DFT results

crystal, symmetry, system, method, remark, result
AgAlSiSe4, I-4, vanadium-on-Al substitution, r²SCAN+rVV10 with HSE06 band edges, -, PL band width W(300 K) for hole capture by the -1 state 0.33 eV
K2LiInAs2, Cmce, V on Li's site, r²SCAN+rVV10 with HSE06 band edges, -, PL band width W(300 K) for electron capture by the +2 state 0.27 eV
Cd2ZnS3, Imm2, Cd vacancy, r²SCAN with HSE06 band edges, further charges may be stable, PL band width W(300 K) for electron capture by the -1 state 0.39 eV
K2AgSb, Cmcm, Ni on Ag's site, r²SCAN+rVV10 with HSE06 band edges, -, PL band width W(300 K) for electron capture by the +1 state 0.24 eV
sodium magnesium telluride Na14Mg2Te9, P-3, "Sb-on-Te substitution, Wyckoff site 6g, x = 0.05, y = 0.69, z = 0.66", r²SCAN+rVV10 with HSE06 band edges, -, PL band width W(300 K) for hole capture by the -1 state 0.37 eV
zirconium titanium oxide Zr3TiO8, I-42m, "Eu-on-Zr substitution, on the 2a site, fractional coordinates 0, 0, 0", r²SCAN with HSE06 band edges, -, PL band width W(300 K) for hole capture by the -2 state 0.46 eV
TbTaO4, C2/c, Ta on Tb's site, r²SCAN with HSE06 band edges, further charges may be stable, PL band width W(300 K) for hole capture by the +1 state 0.65 eV
lithium scandium oxide LiScO2, I41/amd, Li self-interstitial, r²SCAN with HSE06 band edges, further charges may be stable, PL band width W(300 K) for hole capture by the 0 state 0.65 eV
type-II clathrate Ge, Fd-3m, "Ge vacancy, site 8a at 0.12 0.12 0.12", r²SCAN with HSE06 band edges, "In silicon so small a cell misses the pairing of the vacancy's bonds, so +1 comes out stable, which it isn't, and in r2SCAN the levels were 0.4 eV off", PL band width W(300 K) for electron capture by the +1 state 0.29 eV
zinc indium gallium oxide ZnInGaO4, R3m, Li-on-Zn substitution, DD-RSH-CAM, -, PL band width W(300 K) for electron capture by the 0 state 0.74 eV
Ca2ZrTiSi2O10, P-1, Si vacancy, r²SCAN with HSE06 band edges, further charges may be stable, PL band width W(300 K) for electron capture by the -3 state 0.73 eV
SnF4, I4/mmm, Ni on Sn's site, r²SCAN+rVV10 with HSE06 band edges, -, PL band width W(300 K) for electron capture by the 0 state 0.60 eV
strontium calcium oxide SrCa5O6, C2/m, "vacant O site, on the 8j site with fractional coordinates 0.24, 0.33, 0.75", r²SCAN with HSE06 band edges, further charges may be stable, PL band width W(300 K) for electron capture by the +2 state 0.56 eV
Ba2SiSe4, P21/m, vanadium-on-Si substitution, r²SCAN+rVV10 with HSE06 band edges, -, PL band width W(300 K) for hole capture by the -1 state 0.38 eV
Sc2WO6, P42/mnm, "O vacancy, site 4f at 0.29 0.29 0", r²SCAN with HSE06 band edges, further charges may be stable, PL band width W(300 K) for hole capture by the +1 state 0.67 eV
Al2SiO5, Pnnm, Al on Si's site, r²SCAN with HSE06 band edges, -, PL band width W(300 K) for electron capture by the 0 state 0.87 eV